* GeF₂ (No. 19): r2SCAN+rVV10 K/G 1.66, longitudinal acoustic velocity 2.96 km s⁻¹, shear wave velocity 1.71 km s⁻¹, Debye sound velocity vD 1.90 km s⁻¹, Debye temperature 228 K, minimum lattice contribution to the thermal conductivity 0.58 W/(m K)
* Ta₅NbRh₂ (No. 115): DFT-r2SCAN (remark: metallic, and in good metals electrons carry most of the heat) electronic contribution to the thermal conductivity (WF law, PBEsol, 300 K) 25 W/(m K), K/G 2.05, longitudinal acoustic velocity 5.12 km s⁻¹, shear wave velocity 2.79 km s⁻¹, Debye sound velocity vD 3.11 km s⁻¹, Debye temperature 360 K, minimum lattice contribution to the thermal conductivity 0.90 W/(m K)
* YRu₂Ga₂B (No. 123), neutral B-on-Ga antisite defect (B_Ga), calculated in a cell of 24 atoms: r2SCAN+D3(BJ)+SOC DOS within ~0.4 eV of EF 0.317 states/eV per atom
* AsSCl (No. 156), in the unit cell of SbSCl: r2SCAN+D3(BJ) lowest optical-branch frequency at the BZ center (negative for an imaginary mode) -79.49 cm-1
* Bi₂Te₃ (No. 12), Bi-site vacancy (V_Bi), Wyckoff position 4i (0.02, 0, 0.29): DFT-HSE06 (remark: further charges may be stable) (+/−) level relative to the valence band maximum 0.49 eV, (+/−) level's depth below the conduction band minimum 0.05 eV, (−/3−) level relative to the valence band maximum 0.49 eV, (−/3−) level's depth below the conduction band minimum 0.04 eV
* VTc₂Ga (No. 225): r2SCAN+rVV10 ΔEf -0.32 eV/atom
* ScMgRuPd (No. 99): DFT-r2SCAN volume 16.2 Å^3/atom
* tetragonal MoO₂, biaxially strained by -0.75% in the (110) plane: DFT-PBEsol calculated E_gap 0.00 eV